MgS4Sn3 in R-3m, #166 was studied in DFT-PBE, where its conventional cell volume (hexagonal axes) equals 560.6 Å³, its number of atoms in the cell equals 24 and its volume per atom equals 23.36 Å³.

ordered Ga0.6Al0.4Sb in R3m, #160 was studied in PBE+rVV10L, where its unit-cell volume (hexagonal axes, 30 atoms) equals 890.9 Å³.

Within DFT (LDA), α-BiLi is found to have a conventional cell volume (2 atoms) of 44.65 Å³.

Within DFT (LDA), CaHfIr2Al in I-4m2 is found to have a cell volume V of 191.0 Å³ and a number of atoms in the cell of 10.

LiSe2Zr in P-3m1, #164 was studied in r2SCAN+rVV10, where its unit cell volume equals 79.64 Å³ and its number of formula units Z equals 1.

Within vdW-DF-C09, AlGaNa2S4 in I-42m, #121 is found to have a unit cell volume (16 atoms) of 309.9 Å³.

Cs2H4Pt in P42/mnm, #136 was studied in DFT-HSE06, where its volume of the conventional unit cell equals 342.0 Å³ and its number of atoms in the cell equals 14.

Within DFT-PBEsol, P7Sb12Sn2 in P-3, #147 is found to have a cell volume (21 atoms) of 509.9 Å³ and a volume per atom of 24.28 Å³.

Rb2MgHF3 in Immm was studied in DFT-r2SCAN, where its unit cell volume (14 atoms) equals 227.8 Å³.

Within PET-MAD-S 1.6+D3(BJ) (machine-learned potential), AlGaInN3 in P3m1, #156 is found to have a unit cell volume (Z = 1) of 73.76 Å³.

fcc iridium in Fm-3m, #225 was studied in DFT (LDA), where its cell volume V (4 atoms) equals 55.90 Å³ and its volume per atom equals 13.97 Å³.

Within DFT-HSE06, HfMoNiTi in P4mm, #99 is found to have a unit cell volume of 63.46 Å³ and a number of formula units Z of 1.

Within MACE-MPA-0 (machine-learned potential), BaLaCuS3 in Cmcm is found to have a volume of the conventional unit cell of 611.8 Å³ and a number of formula units Z of 4.

Within r2SCAN+U+rVV10, trivanadium heptoxide (V3O7) in Pmmn, #59 is found to have a volume of the conventional unit cell of 241.2 Å³ and a number of formula units Z of 2.

Within DFT-HSE06, Ba4MgSi2N6 in Fddd is found to have a volume of the unit cell of 1816 Å³, a number of atoms in the cell of 104 and a volume per atom of 17.46 Å³.

Within r2SCAN+rVV10, HfSn2 in Fddd, #70 is found to have a unit-cell volume of 529.2 Å³ and a number of atoms in the cell of 24.

Within DFT-PBEsol, NRuW in C2/m, #12 is found to have a unit cell volume of 136.0 Å³, a number of formula units Z of 4 and a volume per atom of 11.34 Å³.

Pt5Rh in C2/m, #12 was studied in r2SCAN+SOC, where its volume of the unit cell equals 180.5 Å³ and its number of atoms in the cell equals 12.

AuLiSn in Pnma, #62 was studied in DFT-r2SCAN, where its cell volume (Z = 4) equals 230.0 Å³ and its volume per atom equals 19.17 Å³.

Within DFT-r2SCAN, CuLi2Sn in F-43m, #216 is found to have a cell volume V of 245.0 Å³, a number of atoms in the cell of 16 and a volume per atom of 15.31 Å³.

Ti3GaN in Cmcm was studied in DFT-r2SCAN, where its unit cell volume (Z = 4) equals 270.8 Å³ and its volume per atom equals 13.54 Å³.

Cd8Mg3SnTe16Zn4 in I-4, #82 was studied in HSEsol, where its volume of the conventional unit cell equals 2098 Å³, its number of atoms in the cell equals 64 and its volume per atom equals 32.78 Å³.

GeHfO4 in Amm2 was studied in MACE-MPA-0 (machine-learned potential), where its volume of the conventional unit cell (Z = 4) equals 560.5 Å³.

Ag9GaS6 in P213, #198 was studied in r2SCAN+rVV10, where its cell volume equals 1263 Å³ and its number of atoms in the cell equals 64.

Within DFT-r2SCAN, CoCuTi4 in P4/mmm, #123 is found to have a volume of the unit cell (6 atoms) of 89.12 Å³.

Within SevenNet-0 (machine-learned potential), Ge2PbSi5 in R3m, #160 is found to have a conventional cell volume (hexagonal axes) of 566.0 Å³ and a number of formula units Z of 3.

La2O3Y in C2/m, #12 was studied in MACE-MPA-0 (machine-learned potential), where its cell volume (Z = 2) equals 190.3 Å³ and its volume per atom equals 15.86 Å³.

zinc monoarsenide (ZnAs) in Pbca, #61 was studied in r2SCANh, where its cell volume V (16 atoms) equals 310.1 Å³.

Within PET-OMat-S (machine-learned potential), ordered W0.25Mo0.75 in Fm-3m, #225 is found to have a unit cell volume (16 atoms) of 254.2 Å³.

cubic perovskite barium ruthenate in Pm-3m, #221 was studied in MACE-MPA-0 (machine-learned potential), where its unit cell volume (Z = 1) equals 67.10 Å³.

Sc2SbTe in R-3m was studied in DFT-PBEsol, where its unit-cell volume (hexagonal axes, Z = 3) equals 294.0 Å³.

LuSe4Ta in C2/c, #15 was studied in DFT-r2SCAN, where its volume of the unit cell (24 atoms) equals 581.7 Å³.